Simulation summary

According to r2SCAN meta-GGA, GeSi (P21) has a mean atoms-in-molecules (AIM) basin volume for Ge of 22.8 Å3 and a mean atoms-in-molecules (AIM) basin volume for Si of 19.9 Å3.

According to r2SCAN meta-GGA, Ga3Ge (P4/mmm) has a mean atoms-in-molecules (AIM) basin volume for Ga of 17.8 Å3 and a mean atoms-in-molecules (AIM) basin volume for Ge of 19.8 Å3.

At the r2SCAN meta-GGA level, cubic Ti4Cu2O (Fd-3m, No. 227) shows a mean atoms-in-molecules (AIM) basin volume for Ti of 11.5 Å3, a mean atoms-in-molecules (AIM) basin volume for Cu of 18.1 Å3 and a mean atoms-in-molecules (AIM) basin volume for O of 10.1 Å3.

At the r²SCAN+rVV10 level, tetragonal La3CuN (P4/mbm, No. 127) shows a mean atoms-in-molecules (AIM) basin volume for La of 25.4 Å3, a mean atoms-in-molecules (AIM) basin volume for Cu of 32.4 Å3 and a mean atoms-in-molecules (AIM) basin volume for N of 14.7 Å3.

At the r2SCAN meta-GGA level, tetragonal V2NiCu (P4/mmm, No. 123) shows a mean atoms-in-molecules (AIM) basin volume for V of 10.6 Å3, a mean atoms-in-molecules (AIM) basin volume for Ni of 13.3 Å3 and a mean atoms-in-molecules (AIM) basin volume for Cu of 13.9 Å3.

According to r²SCAN+U, hexagonal CeUCl6 (P-6, No. 174) has a mean atoms-in-molecules (AIM) basin volume for Ce of 19.0 Å3, a mean atoms-in-molecules (AIM) basin volume for U of 20.4 Å3 and a mean atoms-in-molecules (AIM) basin volume for Cl of 27.3 Å3.

According to r²SCAN+rVV10, monoclinic C10H11BrClNO3 (P21, No. 4) has a mean atoms-in-molecules (AIM) basin volume for C of 8.2 Å3, a mean atoms-in-molecules (AIM) basin volume for H of 5.4 Å3, a mean atoms-in-molecules (AIM) basin volume for O of 15.3 Å3, a mean atoms-in-molecules (AIM) basin volume for N of 15.8 Å3, a mean atoms-in-molecules (AIM) basin volume for Br of 33.0 Å3 and a mean atoms-in-molecules (AIM) basin volume for Cl of 28.7 Å3.

At the r²SCAN+rVV10 level, rhombohedral BaCaNiZn (R3m, No. 160) shows a mean atoms-in-molecules (AIM) basin volume for Ba of 38.8 Å3, a mean atoms-in-molecules (AIM) basin volume for Ca of 29.1 Å3, a mean atoms-in-molecules (AIM) basin volume for Ni of 28.0 Å3 and a mean atoms-in-molecules (AIM) basin volume for Zn of 24.8 Å3.

At the r2SCAN meta-GGA level, orthorhombic CaNiPdAl5 (Imm2, No. 44) shows a mean atoms-in-molecules (AIM) basin volume for Ca of 14.4 Å3, a mean atoms-in-molecules (AIM) basin volume for Ni of 30.6 Å3, a mean atoms-in-molecules (AIM) basin volume for Pd of 34.3 Å3 and a mean atoms-in-molecules (AIM) basin volume for Al of 12.0 Å3.

According to r2SCAN meta-GGA, CaIn2S4 (P4122) has a mean atoms-in-molecules (AIM) basin volume for Ca of 12.9 Å3, a mean atoms-in-molecules (AIM) basin volume for In of 17.4 Å3 and a mean atoms-in-molecules (AIM) basin volume for S of 30.4 Å3.

According to r2SCAN meta-GGA, tetragonal Hf2NiPd3 (P4mm, No. 99) has a mean atoms-in-molecules (AIM) basin volume for Hf of 12.9 Å3, a mean atoms-in-molecules (AIM) basin volume for Ni of 14.8 Å3 and a mean atoms-in-molecules (AIM) basin volume for Pd of 18.7 Å3.

At the r2SCAN meta-GGA level, orthorhombic La2CoP (Amm2, No. 38) shows a mean atoms-in-molecules (AIM) basin volume for La of 24.8 Å3, a mean atoms-in-molecules (AIM) basin volume for Co of 21.7 Å3 and a mean atoms-in-molecules (AIM) basin volume for P of 25.6 Å3.

At the r2SCAN meta-GGA level, tetragonal CePaN2Se (I4mm, No. 107) shows a mean atoms-in-molecules (AIM) basin volume for Ce of 18.9 Å3, a mean atoms-in-molecules (AIM) basin volume for Pa of 18.6 Å3, a mean atoms-in-molecules (AIM) basin volume for N of 12.6 Å3 and a mean atoms-in-molecules (AIM) basin volume for Se of 31.5 Å3.

At the r2SCAN meta-GGA level, NiAs-type MoN (P63/mmc) shows a mean atoms-in-molecules (AIM) basin volume for Mo of 10.8 Å3 and a mean atoms-in-molecules (AIM) basin volume for N of 9.1 Å3.

At the r2SCAN meta-GGA level, cubic ordered Ba0.5Sr0.5Pd2 (F-43m, No. 216) shows a mean atoms-in-molecules (AIM) basin volume for Ba of 23.2 Å3, a mean atoms-in-molecules (AIM) basin volume for Sr of 17.7 Å3 and a mean atoms-in-molecules (AIM) basin volume for Pd of 21.0 Å3.

At the r²SCAN+U level, VO2 (P4/ncc) shows a mean atoms-in-molecules (AIM) basin volume for V of 7.2 Å3 and a mean atoms-in-molecules (AIM) basin volume for O of 13.2 Å3.

At the r2SCAN meta-GGA level, orthorhombic Tb2RuB6 (Pbam, No. 55) shows a mean atoms-in-molecules (AIM) basin volume for Tb of 13.8 Å3, a mean atoms-in-molecules (AIM) basin volume for Ru of 14.7 Å3 and a mean atoms-in-molecules (AIM) basin volume for B of 9.1 Å3.

According to r2SCAN meta-GGA, CmIrH6 (R-3m) has a mean Bader volume per curium atom of 18.5 Å3, a mean atoms-in-molecules (AIM) basin volume for Ir of 18.3 Å3 and a mean atoms-in-molecules (AIM) basin volume for H of 5.5 Å3.

According to r2SCAN meta-GGA, tetragonal ordered Sc3In0.75Ga0.25 (P4/mmm, No. 123) has a mean atoms-in-molecules (AIM) basin volume for Sc of 16.8 Å3, a mean atoms-in-molecules (AIM) basin volume for In of 40.1 Å3 and a mean atoms-in-molecules (AIM) basin volume for Ga of 35.8 Å3.

According to r2SCAN meta-GGA, monoclinic HfZrTiNi3PdAs4 (Pm, No. 6) has a mean atoms-in-molecules (AIM) basin volume for Hf of 13.3 Å3, a mean atoms-in-molecules (AIM) basin volume for Zr of 13.9 Å3, a mean atoms-in-molecules (AIM) basin volume for Ti of 10.4 Å3, a mean atoms-in-molecules (AIM) basin volume for Ni of 12.8 Å3, a mean atoms-in-molecules (AIM) basin volume for Pd of 17.9 Å3 and a mean atoms-in-molecules (AIM) basin volume for As of 20.5 Å3.

At the r2SCAN meta-GGA level, monoclinic CaY2Ni4Al2 (C2/m, No. 12) shows a mean atoms-in-molecules (AIM) basin volume for Ca of 14.2 Å3, a mean atoms-in-molecules (AIM) basin volume for Y of 16.8 Å3, a mean atoms-in-molecules (AIM) basin volume for Ni of 22.6 Å3 and a mean atoms-in-molecules (AIM) basin volume for Al of 13.1 Å3.

At the r2SCAN meta-GGA level, orthorhombic K2CdSn (Cmcm, No. 63) shows a mean atoms-in-molecules (AIM) basin volume for K of 26.4 Å3, a mean atoms-in-molecules (AIM) basin volume for Cd of 40.5 Å3 and a mean atoms-in-molecules (AIM) basin volume for Sn of 58.1 Å3.

At the r2SCAN meta-GGA level, tetragonal ordered Mg0.5Zn0.5Al (I-4m2, No. 119) shows a mean atoms-in-molecules (AIM) basin volume for Mg of 6.0 Å3, a mean atoms-in-molecules (AIM) basin volume for Zn of 20.8 Å3 and a mean atoms-in-molecules (AIM) basin volume for Al of 20.4 Å3.

At the r2SCAN meta-GGA level, monoclinic ordered ZnIn1.5Ga3.5 (P2/m, No. 10) shows a mean atoms-in-molecules (AIM) basin volume for Zn of 16.6 Å3, a mean atoms-in-molecules (AIM) basin volume for In of 23.7 Å3 and a mean atoms-in-molecules (AIM) basin volume for Ga of 19.9 Å3.